Computed values

crystal & space group & case & theory & remark & result \\
\hline
LiSbF6 & R-3 & S substituting for F & r2SCAN with HSE06 band edges & further charges may be stable & transition level above valence band (0/-1) 5.92 eV; transition level below conduction band (0/-1) 1.84 eV \\
B3P2Sb & P3m1 & - & r²SCAN & - & lattice constant a 3.383 Å; lattice constant c 8.321 Å; density 4.353 g/cm³; mean distance to the nearest neighbour 1.994 Å; shortest distance from P to its first shell of neighbours 1.919 Å; longest distance from P to its first shell of neighbours 2.053 Å \\
Sc6GaTe5 & C2/m & - & r2SCAN+rVV10 & - & bulk modulus 67 GPa \\
YbCo2Ge2 & I4/mmm & - & r²SCAN & - & site moments (Yb) 0.06 μB \\